crystal & space group & functional & lightness (L*) & colour parameter a* & yellowness (b*) & chroma (C*ab) \\
\hline
TaV2Mo6 & P-1 & r2SCAN meta-GGA & 82 & 0.00 & 2 & 2 \\